First-principles data

rhombohedral CsCaN₃O₆ [R3, no. 146]; r2SCAN+D4; conventional cell volume (hexagonal axes, Z = 3) 500.2 Å³; volume per atom 15.16 Å³
trigonal TlAlPSb [P3m1, no. 156]; PET-OMat-S+D3(BJ) (machine-learned potential); conventional cell volume (Z = 1) 113.2 Å³; volume per atom 28.29 Å³
trigonal CdHgSSe [P3m1, no. 156]; PBE+D3(BJ); conventional cell volume 217.7 Å³; number of formula units Z 2; volume per atom 27.21 Å³
rhombohedral In₄GaAs₄Sb [R3m, no. 160]; DFT (LDA); conventional cell volume (hexagonal axes) 828.4 Å³; number of formula units Z 3
tetragonal Na₃PO₄; DFT-r2SCAN; conventional cell volume (Z = 8) 810.9 Å³; volume per atom 12.67 Å³
Ba2FeBiO6 [Fm-3m]; MACE-MPA-0 (machine-learned potential) (remark: not the ground state); conventional cell volume 592.0 Å³; number of formula units Z 4
NiAs-type BeTe [P63/mmc]; PET-OMAD-S (machine-learned potential); conventional cell volume (4 atoms) 74.92 Å³
orthorhombic YScInN₃ [Imm2, no. 44]; DFT-PBE; conventional cell volume 157.5 Å³; number of formula units Z 2; volume per atom 13.13 Å³
WMoSi4 [Pmmn]; DFT-PBE; conventional cell volume (12 atoms) 163.6 Å³
trigonal Cs₉(CN)₂I₇ [P3̄, no. 147]; DFT-r2SCAN; conventional cell volume 847.8 Å³; number of atoms in the cell 20
tetragonal NiAuAgIn [I4̄m2, no. 119]; r2SCAN-L; conventional cell volume 133.8 Å³; number of formula units Z 2
monoclinic FeNi₃Pd₆ [P2₁/m, no. 11]; DFT-r2SCAN; conventional cell volume 271.6 Å³; number of formula units Z 2; volume per atom 13.58 Å³
tetragonal BaAgS₂ [P4/mmm, no. 123]; DFT-HSE06; conventional cell volume (4 atoms) 104.3 Å³
tetragonal Co₂CuGa₄ [P4/mmm, no. 123]; DFT-r2SCAN; conventional cell volume 92.12 Å³; number of atoms in the cell 7
tetragonal MgCdSn₈Te₁₀ [P4/m, no. 83]; PET-MAD-S 1.6 (machine-learned potential); conventional cell volume (20 atoms) 630.0 Å³
hydrophilite (CaCl₂); PBEsol+D3(BJ); conventional cell volume (Z = 2) 155.9 Å³
AlB2N3 [P3m1]; PET-OMat-S (machine-learned potential); conventional cell volume 44.96 Å³; number of atoms in the cell 6
BiTeO [I4/mmm]; DFT-PBEsol; conventional cell volume 279.1 Å³; number of atoms in the cell 12; volume per atom 23.26 Å³
YFeOSe2 [C2/m]; DFT-HSE06 (remark: doubtful: the cell isn't fully relaxed); conventional cell volume 345.4 Å³; number of formula units Z 4; volume per atom 17.27 Å³
NiAgSn8 [C222]; vdW-DF-cx; conventional cell volume 489.6 Å³; number of formula units Z 2
orthorhombic SiC [Imm2, no. 44]; DFT-PBEsol; conventional cell volume (12 atoms) 130.1 Å³; volume per atom 10.84 Å³
Ti2RuPtBi2 [I-42d]; MACE-MPA-0 (machine-learned potential); conventional cell volume 504.3 Å³; number of formula units Z 4; volume per atom 21.01 Å³
trigonal LiLuMgN₂ [P3m1, no. 156]; DFT-r2SCAN; conventional cell volume (15 atoms) 170.7 Å³
Ag2Pd2SbAs [P4mm]; HISS; conventional cell volume 107.9 Å³; number of atoms in the cell 6